Simulation summary

According to DFT-LDA, Cs2AgF4 (Cmce) has a conventional cell volume of 529.8 Å³ and a number of formula units Z of 4.

At the r²SCAN+rVV10 level, Tl2BiInO4 (No. 13) shows a volume of the unit cell (16 atoms) of 269.4 Å³.

According to PET-MAD-S 1.6 (machine-learned potential), zinc-blende AlAs (No. 216) has a volume of the conventional unit cell (8 atoms) of 183.4 Å³.

At the MACE-MPA-0 (machine-learned potential) level, Ba2NbPbO6 (No. 123) shows a conventional cell volume of 161.8 Å³, a number of atoms in the cell of 10 and a volume per atom of 16.18 Å³.